Computed values

formula; space group; theory; result
YAlB4; Pbam; r²SCAN+rVV10, with independent particles; "film's extinction coefficient k at 193 nm 2.11; film's refractive index n at 193 nm 2.13; thickness for an optical density of 3 at 193 nm 50 nm"
TaNb2Al; No. 65; r²SCAN, with independent particles; "film's extinction coefficient k at 193 nm 2.74; film's refractive index n at 193 nm 1.38; thickness for an optical density of 3 at 193 nm 40 nm"
Ca6In2O; Fm-3m; r²SCAN, with independent particles; "film's extinction coefficient k at 193 nm 1.45; film's refractive index n at 193 nm 0.83"
Ba2AlNbO6; No. 225; r²SCAN with the gap of HSE06, with independent particles; "film's extinction coefficient k at 193 nm 1.11; film's refractive index n at 193 nm 1.63"
1T-ZrSe2; -; r²SCAN+D4 with the gap of HSE06, with independent particles; "film's extinction coefficient k at 193 nm 2.21; film's refractive index n at 193 nm 2.02"
NiRhIn2; Fm-3m; r²SCAN+rVV10, with independent particles; "film's extinction coefficient k at 193 nm 2.84; film's refractive index n at 193 nm 2.07; thickness for an optical density of 3 at 193 nm 37 nm"
TiW; Cmmm; r²SCAN, with independent particles; "film's extinction coefficient k at 193 nm 2.86; film's refractive index n at 193 nm 0.90; thickness for an optical density of 3 at 193 nm 39 nm"